Task: estimate the HSE12s result for an isolated sheet of silicon disulfide.
Answer: electron affinity (EA) 4.80 eV

Q: What does DFT (r2SCAN) give for Rh2AuGa (P4/mmm)?
A: The real part of the dielectric constant at a wavelength of 633 nm is -1.4 and the imaginary dielectric function ε2(633 nm) is 20.

Q: What does r2SCAN+D3 give for fluorite-type barium fluoride?
A: The transverse optical phonon frequency at the Γ point is 189 1/cm.
When BaF2 (Fm-3m) is measured, the zone-centre TO phonon is 184 cm⁻¹ (infrared absorption).

Task: estimate the DFT (r2SCAN) result for intermetallic SrMg11Pd (No. 12).
Answer: spectral extent of optical hyperbolicity 0.00 eV and average interband ε₂ between 800 and 2500 nm 49

Task: estimate the DFT (r2SCAN) result for FePt2 (Immm).
Answer: bulk elastic modulus 230 GPa

Q: What does r2SCAN shifted to the HSE06 gap give for Sn2IF3 (No. 20)?
A: The absorption threshold for vertical transitions at α = 1 μm⁻¹ is 3.55 eV, the calculated E_onset − Eg is 0.26 eV, the absorption threshold for vertical transitions at α = 10 μm⁻¹ is 3.96 eV, the α at 589 nm (direct transitions only) is 0.00 per μm and the ideal PCE at 0.5 μm absorber thickness (direct transitions only) is 1.0 %.

Task: estimate the r2SCAN + SOC result for n-type carriers in mercury arsenide HgAs2 (No. 164) (remark: The undoped crystal's own electrons and holes change the coefficient by 10 μV/K or more up to 10¹⁸ per cm³ at 300 K, up to 10¹⁹ at 600 K and up to 10²⁰ at 900 K, and the second set's often at heavier doping and lower temperature too. Those values hang on the gap, and on giving electrons and holes the same relaxation time. r2SCAN usually makes a gap too narrow. HSE06 gives these bands a gap of 0.26 eV).
Answer: maximum power factor divided by relaxation time at 300 K 17 ×10¹⁰ W/(m K² s), maximum power factor divided by relaxation time at 600 K 56 ×10¹⁰ W/(m K² s) and maximum power factor divided by relaxation time at 900 K 110 ×10¹⁰ W/(m K² s)

Task: estimate the DFT (r2SCAN) result for intermetallic Pd4Pt5In4 (No. 87).
Answer: nearest-neighbour Pd–In distance 2.72 Å and nearest-neighbour Pt–In distance 2.76 Å

Q: What does DFT (r2SCAN) give for KPuO(AsO4) (C2/c)?
A: The ΔE_hull is 10 meV atom⁻¹, the cohesive energy is 5.02 eV per atom, the density is 5.60 g/cm³ and the ΔHf (incl. SOC) is -2.391 eV per atom.

Task: estimate the DFT (r2SCAN) result for intermetallic V3Ru5 (No. 65).
Answer: real part of the dielectric constant at a wavelength of 633 nm 6.1 and imaginary dielectric function ε2(633 nm) 54

Task: estimate the phonons alone in r2SCAN, at 300 K result for the calcium palladium arsenide CaPd4As2 (No. 136).
Answer: electron MFP at 300 K (r²SCAN, incl. SOC correction if any) 4.4 nm and phonon-limited electrical resistivity at 300 K (r2SCAN, including any spin-orbit correction) 44.19 μΩ-cm

Q: What does DFT (r2SCAN) give for K3PtIn3O8 (R-3m)?
A: The nearest-neighbour Pt–O distance is 2.05 Å, the nearest-neighbour In–O distance is 2.19 Å and the nearest-neighbour K–O distance is 2.70 Å.

Task: estimate the optB88-vdW result for the magnesium mercury oxide MgHgO2 (No. 166).
Answer: bulk elastic modulus 91 GPa

Task: estimate the DFT (r2SCAN) result for intermetallic Ti2V2Ru (No. 139).
Answer: absolute value of eQV_zz/h at the vanadium nucleus 2.38 MHz, highest V NQR frequency 0.491 MHz, electric field gradient Vzz at Ru -2.98 ×10²¹ V/m², quadrupole asymmetry parameter for ruthenium 0.38, absolute value of eQV_zz/h at the ruthenium nucleus 33.1 MHz and highest Ru NQR frequency 9.67 MHz

Task: estimate the r2SCAN+rVV10 result for PtH2Cl6 (No. 15).
Answer: conduction-band effective mass 24.00 m_0

Task: estimate the r2SCAN with HSE06 band edges result for O vacancy in BaAs2O6 (C2/c) (site 8f at 0.18 0.38 0.04) (remark: further charges may be stable).
Answer: (2+/0) level relative to the valence band maximum 2.27 eV and (2+/0) level's depth below the conduction band minimum 2.73 eV

Task: estimate the DFT (r2SCAN) result for the neodymium ruthenium silicide NdRuSi3 (No. 107).
Answer: elastic shear modulus 65.5 GPa, elastic modulus 167 GPa, transverse contraction ratio 0.28, density 6.20 g/cm³, bulk modulus −V(∂P/∂V) 125 GPa and AU 0.02

Task: estimate the r2SCAN+rVV10 result for non-crystalline GeAsSe (atomic ratio Ge:As:Se = 37:23:40) (remark: a learned potential made the glass).
Answer: harmonic heat capacity at 500 K 0.323 kJ/(kg K) and harmonic heat capacity at 600 K 0.325 kJ/(kg K)

Task: estimate the r2SCAN+rVV10 result for the CaIn2P2 (10-12)/Si (100) interface, coincidence cell 2.
Answer: smallest cross-interface atomic separation 2.23 Å and interface dipole potential step ΔV -0.643 eV

Task: estimate the DFT (r2SCAN) result for H at an interstitial site in intermetallic Ho2FeAl8 (No. 123) (remark: in a cell of 22 atoms).
Answer: interstitial hydrogen binding energy -0.10 eV and relaxation volume Ω_rel of an interstitial hydrogen atom 0.2 Å³

Q: What does DFT (r2SCAN) give for SrMg4Ga4 (P42/nmc)?
A: The Sr 4d PDOS at EF (states/eV/Sr atom) is 0.44, the Ga 4s PDOS at EF (states/eV/Ga atom) is 0.066 and the Ga 4p PDOS at EF (states/eV/Ga atom) is 0.45.

Task: estimate the DFT-PBEsol result for the manganese cobalt bismuth sulfide Mn2CoBi3S6 (No. 12).
Answer: enthalpy of mixing ΔH_mix from the R-3m end members MnBiS2 and CoBiS2 21.35 meV atom⁻¹, νH 0.404, longitudinal sound speed in the polycrystalline material 3.970 km/s, transverse elastic wave velocity in the polycrystal 1.592 km/s and Debye temperature (elastic) 198.8 K

Q: What does r2SCAN+rVV10 with HSE06 band edges give for a Mo vacancy defect in copper molybdenum selenide Cu2MoSe4 (No. 111)?
A: The number of unpaired electrons per defect of charge -1 is 1.

Task: estimate the DFT (r2SCAN) result for the barium yttrium oxide Ba5YO6 (No. 12).
Answer: N(E) within ~0.4 eV of EF 0.175 states/eV per atom

Task: estimate the DFT (r2SCAN) result for sodium metaborate (No. 167).
Answer: density 2.56 g/cm³, energy above the convex hull of competing phases -30 meV atom⁻¹ and cohesive energy 5.66 eV per atom
When it is measured, the density is 2.46 g/cm³ (298 K).

Q: What does hybrid DFT (HSE06) give for O-site N in non-crystalline La2Si2O7 (mean of the individual site values) (remark: this method missed its lab check; a learned potential made the glass)?
A: The vertical trap level above the valence band edge for q = 0 → +1 is -0.02 eV, the vertical transition level (0 → +1), depth below the conduction band minimum is 5.88 eV, the vertical trap level above the valence band edge for q = 0 → -1 is 3.62 eV, the vertical transition level (0 → -1), depth below the conduction band minimum is 2.22 eV, the vertical trap level above the valence band edge for q = -1 → 0 is 0.70 eV and the vertical transition level (-1 → 0), depth below the conduction band minimum is 5.14 eV.

Task: estimate the DFT (r2SCAN) result for Y6In2N (Fm-3m).
Answer: log-log slope of magnetic moment versus volume 10.4 and bulk modulus −V(∂P/∂V) 61.7 GPa

Q: What does r2SCAN with HSE06 band edges give for Be on Al's site in AgAlO2 (P63/mmc) (in equilibrium with the phases into which the crystal would decompose) (remark: further charges may be stable)?
A: The defect formation energy at the valence band maximum (q = 0) is 2.84 eV and the defect formation energy at the valence band maximum (q = -1) is 3.40 eV.

Task: estimate the mTASK result for intermetallic Nb2Ru3Sn2 (No. 160) (+1.5% [1-100]/[11-20] shear strain).
Answer: calculated VBM–CBM gap 0.38 eV

Q: What does DFT (r2SCAN) give for Pa2CH2 (P-3m1)?
A: The N(EF) is 0.51 per eV per atom.

Q: What does DFT-PBEsol give for the calcium magnesium gold silicide CaMgAuSi2 (No. 119) (constrained to the SrMgAuSi2 lattice)?
A: The elastic constant C33 is 142.2 GPa, the elastic constant C44 is 45.94 GPa, the νH is 0.240, the longitudinal sound speed in the polycrystalline material is 4.701 km/s, the transverse elastic wave velocity in the polycrystal is 2.751 km/s and the Debye temperature (elastic) is 334.1 K.

Q: What does DD-RSH-CAM give for Sn on In's site in SrIn2O4 (Pnma) (site 4c at 0.08 0.25 0.89) (remark: further charges may be stable)?
A: The (+/0) level relative to the valence band maximum is 4.57 eV and the (+/0) level's depth below the conduction band minimum is 0.02 eV.